Calculated properties

According to r²SCAN+rVV10, non-crystalline Ge–Sb–Te–Se (18 at.% Ge, 34 at.% Sb, 23 at.% Te and 25 at.% Se) (remark: a learned potential made the glass; its conductivities tend to be high) has a Cahill-Pohl minimum thermal conductivity at 300 K of 0.29 W/(m K), a Cahill-Pohl minimum thermal conductivity at high temperature of 0.29 W/(m K), a longitudinal speed of sound of 2.46 km/s and a transverse speed of sound of 1.35 km/s.